Task: estimate the r2SCAN meta-GGA result for Hf2GaBi3 [P-4m2, no. 115].
Answer: E above hull 85 meV/atom, atomization energy per atom 3.94 eV atom⁻¹, density of states at the Fermi level 0.41 per eV per atom, bare Sommerfeld coefficient 5.76 mJ/(mol K²), ρ 12.11 g cm⁻³ and energy of formation including the spin-orbit interaction -0.190 eV atom⁻¹

Q: What does r2SCAN meta-GGA give for Ag2ZnGa6 [C2/m]?
A: The E above hull is 94 meV/atom, the atomization energy per atom is 2.62 eV atom⁻¹, the density of states at the Fermi level is 0.24 per eV per atom, the bare Sommerfeld coefficient is 5.13 mJ/(mol K²) and the ρ is 7.28 g cm⁻³.

Task: estimate the r2SCAN meta-GGA result for CuAg9 [P4/mmm].
Answer: E above hull 26 meV/atom, atomization energy per atom 2.95 eV atom⁻¹, density of states at the Fermi level 0.26 per eV per atom, bare Sommerfeld coefficient 6.2 mJ/(mol K²) and ρ 10.28 g cm⁻³

Task: estimate the PBEsol, harmonic, at constant volume result for SrIr4Ge2 [P42/mnm, no. 136] (element: Ge).
Answer: harmonic lattice specific heat at 298 K computed with the PBEsol functional 165.9 J/(mol K)

Task: estimate the r2SCAN meta-GGA result for glassy Zr80N20 (at.%) (remark: a learned potential made the glass).
Answer: density of states at the Fermi level 0.81 per eV per atom and unrenormalized Sommerfeld coefficient γ 2.3 ×10⁻⁴ k_B/K per atom

Task: estimate the r2SCAN+rVV10 result for Cu2Nb3S6 [P3m1, no. 156].
Answer: E above hull 106 meV/atom, atomization energy per atom 5.28 eV atom⁻¹, density of states at the Fermi level 0.35 per eV per atom, bare Sommerfeld coefficient 9.1 mJ/(mol K²) and ρ 5.23 g cm⁻³

Q: What does r2SCAN meta-GGA give for Ca2Pt3O8 [R-3m]?
A: The CV at 50 K is 31 J/(mol K), the CV at 100 K is 86 J/(mol K), the CV at 200 K is 182 J/(mol K), the CV at 298 K is 239 J/(mol K), the CV at 600 K is 299 J/(mol K) and the CV at 1000 K is 315 J/(mol K).

Q: What does r2SCAN meta-GGA give for Hf4ZrMnSb2 [I4/mcm, no. 140]?
A: The E above hull is 11 meV/atom, the atomization energy per atom is 5.42 eV atom⁻¹, the density of states at the Fermi level is 0.70 per eV per atom, the bare Sommerfeld coefficient is 13.28 mJ/(mol K²), the ρ is 11 g cm⁻³ and the energy of formation including the spin-orbit interaction is -0.494 eV atom⁻¹.

Task: estimate the PBEsol+DMFT result for Co2Ni3Al3 [Amm2, no. 38] (at 7.5 GPa).
Answer: electronic specific heat coefficient 39.368 mJ/(mol K²)

Task: estimate the ab initio molecular dynamics (r2SCAN, at a learned potential's melting point) result for BaRhSn [P21/c, no. 14].
Answer: ΔH_fus (AIMD) 57.9 kJ/mol, solid-to-liquid volumetric change at the melting point 2.7 %, solid-phase volume Vs at the calculated Tm (AIMD) 30.65 Å³/atom, mass density of the liquid phase from first-principles molecular dynamics at the computed melting point 6.31 g cm⁻³, liquid-phase diffusion constant ⟨D⟩ averaged over all atoms at the computed melting point, from DFT-MD 0.6 10⁻⁵ cm²/s and liquid-phase Fermi-level DOS from first-principles molecular dynamics at the computed melting point 0.64 per eV and atom

Q: What does r2SCAN meta-GGA give for La2Pd4Sn3Ge [P-4m2, no. 115]?
A: The E above hull is 24 meV/atom, the atomization energy per atom is 4.64 eV atom⁻¹, the density of states at the Fermi level is 0.54 per eV per atom, the bare Sommerfeld coefficient is 12.8 mJ/(mol K²), the ρ is 8.53 g cm⁻³ and the energy of formation including the spin-orbit interaction is -0.841 eV atom⁻¹.

Task: estimate the r2SCAN meta-GGA result for Sc4AsS2 [Cmcm, no. 63].
Answer: E above hull 11 meV/atom, atomization energy per atom 5.23 eV atom⁻¹, density of states at the Fermi level 0.54 per eV per atom, bare Sommerfeld coefficient 8.96 mJ/(mol K²) and ρ 3.94 g cm⁻³

Q: What does r2SCAN+rVV10 give for glassy (HfO2)0.925(La2O3)0.075 (remark: a learned potential made the glass)?
A: The vibrational entropy at 300 K is 2.54 k_B per atom and the zero point energy EZP is 65.3 meV/atom.

Q: What does r2SCAN meta-GGA give for Ta2Ru [I4/mmm, no. 139]?
A: The E above hull is 15 meV/atom, the atomization energy per atom is 7.74 eV atom⁻¹, the density of states at the Fermi level is 0.65 per eV per atom, the bare Sommerfeld coefficient is 4.59 mJ/(mol K²), the ρ is 15.55 g cm⁻³ and the energy of formation including the spin-orbit interaction is -0.349 eV atom⁻¹.

Q: What does r2SCAN meta-GGA give for FeNi2 [C2/m]?
A: The E above hull is 23 meV/atom, the atomization energy per atom is 4.76 eV atom⁻¹, the density of states at the Fermi level is 0.63 per eV per atom, the bare Sommerfeld coefficient is 4.44 mJ/(mol K²) and the ρ is 8.71 g cm⁻³.
As measured, FeNi2 (awaruite, Pm-3m) has a density of 8.1 g/cm³ (natural mineral, specific gravity, minor Co, S and SiO2).

Task: estimate the PET-OMAD-S (machine-learned potential) result for In3GaSb4 [I-42m].
Answer: frequency of the lowest Γ-point optical mode (negative values denote imaginary frequencies) 40.12 cm-1, linear CTE α_avg (300 K) 5.685 ×10⁻⁶ K⁻¹, average Grüneisen parameter at 300 K 0.603, heat capacity at constant pressure (300 K) 193.44 J/(mol K) and entropy at 298.15 K 347.20 J/(mol K)

Task: estimate the r2SCAN meta-GGA result for Ca3Ac2Sb3O14 [C2/m, no. 12].
Answer: E above hull 44 meV/atom, atomization energy per atom 5.34 eV atom⁻¹, density of states at the Fermi level 0.23 per eV per atom, bare Sommerfeld coefficient 11.9 mJ/(mol K²), ρ 6.23 g cm⁻³ and energy of formation including the spin-orbit interaction -2.579 eV atom⁻¹

Q: What does PBEsol+DMFT give for CV2 [P-3m1, no. 164]?
A: The electronic specific heat coefficient is 3.129 mJ/(mol K²).
When VC0.5 (alloy, orthorhombic, Pbcn) is measured, the Sommerfeld coefficient is 2.27 mJ/(mol K²).

Q: What does r2SCAN meta-GGA give for TaNbC [C2/m, no. 12]?
A: The E above hull is 4 meV/atom, the atomization energy per atom is 7.98 eV atom⁻¹, the density of states at the Fermi level is 0.23 per eV per atom, the bare Sommerfeld coefficient is 1.62 mJ/(mol K²), the ρ is 11.33 g cm⁻³ and the energy of formation including the spin-orbit interaction is -0.646 eV atom⁻¹.

Task: estimate the r2SCAN meta-GGA result for BaSn(OH)6 [P21/c, no. 14].
Answer: CV at 50 K 39 J/(mol K), CV at 100 K 88 J/(mol K), CV at 200 K 158 J/(mol K), CV at 298 K 202 J/(mol K), CV at 600 K 263 J/(mol K) and CV at 1000 K 293 J/(mol K)

Q: What does r2SCAN+rVV10 give for Na2PuZr2Se6 [C2/m]?
A: The E above hull is 31 meV/atom, the atomization energy per atom is 4.72 eV atom⁻¹, the density of states at the Fermi level is 0.36 per eV per atom, the bare Sommerfeld coefficient is 9.2 mJ/(mol K²), the ρ is 5.58 g cm⁻³ and the energy of formation including the spin-orbit interaction is -1.611 eV atom⁻¹.

Q: What does PBEsol+DMFT give for L12 Pd3Sn [Pm-3m, no. 221]?
A: The electronic specific heat coefficient is 1.560 mJ/(mol K²).

Task: estimate the r2SCAN meta-GGA result for CrMn2AsN [I-42m, no. 121].
Answer: E above hull 105 meV/atom, atomization energy per atom 3.98 eV atom⁻¹, density of states at the Fermi level 0.32 per eV per atom, bare Sommerfeld coefficient 3.80 mJ/(mol K²) and ρ 6.25 g cm⁻³

Task: estimate the r2SCAN+rVV10 result for glassy Zr0.64Y0.36O0.728N0.728 (remark: a learned potential made the glass).
Answer: vibrational entropy at 300 K 2.43 k_B per atom and zero point energy EZP 64.8 meV/atom

Q: What does PET-MAD, harmonic, on a structure that the potential relaxed and DFT didn't give for SnNbF6 [P42/nmc, no. 137]?
A: The upper edge divided by lower edge of the lowest-frequency gap in the phonon spectrum computed with a machine-learning force field (1 without a gap) is 1.06, the vibrational zero-point energy calculated with a machine learning force field is 49.4 meV/atom and the vibrational entropy at 298 K from a machine-learning potential is 203.2 J/(mol K).

Q: What does r2SCAN meta-GGA give for CaMgZn [Pnma, no. 62]?
A: The E above hull is 17 meV/atom, the atomization energy per atom is 1.96 eV atom⁻¹, the density of states at the Fermi level is 0.54 per eV per atom, the bare Sommerfeld coefficient is 3.81 mJ/(mol K²) and the ρ is 2.93 g cm⁻³.

Task: estimate the r2SCAN meta-GGA result for Y3CuSi3 [C2/m, no. 12].
Answer: E above hull 31 meV/atom, atomization energy per atom 5.12 eV atom⁻¹, density of states at the Fermi level 0.30 per eV per atom, bare Sommerfeld coefficient 4.90 mJ/(mol K²) and ρ 4.91 g cm⁻³

Q: What does r2SCAN+rVV10 give for glassy Si0.56Mg0.44O0.654N0.604 (remark: a learned potential made the glass)?
A: The vibrational entropy at 300 K is 1.60 k_B per atom and the zero point energy EZP is 95.3 meV/atom.

Task: estimate the r2SCAN meta-GGA result for Sc3HfTi2N6 [C2/m, no. 12].
Answer: E above hull 28 meV/atom, atomization energy per atom 6.79 eV atom⁻¹, density of states at the Fermi level 0.31 per eV per atom, bare Sommerfeld coefficient 8.8 mJ/(mol K²), ρ 6.36 g cm⁻³ and energy of formation including the spin-orbit interaction -2.074 eV atom⁻¹

Task: estimate the r2SCAN meta-GGA result for Mg2AlSn [I4/mmm, no. 139].
Answer: E above hull 170 meV/atom, atomization energy per atom 2.59 eV atom⁻¹, density of states at the Fermi level 0.36 per eV per atom, bare Sommerfeld coefficient 3.36 mJ/(mol K²), ρ 3.85 g cm⁻³ and energy of formation including the spin-orbit interaction -0.024 eV atom⁻¹

Q: What does r2SCAN meta-GGA give for LaCo2Ru [R-3m, no. 166]?
A: The E above hull is 103 meV/atom, the atomization energy per atom is 4.94 eV atom⁻¹, the density of states at the Fermi level is 0.78 per eV per atom, the bare Sommerfeld coefficient is 7.32 mJ/(mol K²) and the ρ is 7.83 g cm⁻³.

Q: What does r2SCAN meta-GGA give for ScPdAgAu [I-4m2, no. 119]?
A: The E above hull is 62 meV/atom, the atomization energy per atom is 4.23 eV atom⁻¹, the density of states at the Fermi level is 0.39 per eV per atom, the bare Sommerfeld coefficient is 3.72 mJ/(mol K²), the ρ is 11.14 g cm⁻³ and the energy of formation including the spin-orbit interaction is -0.631 eV atom⁻¹.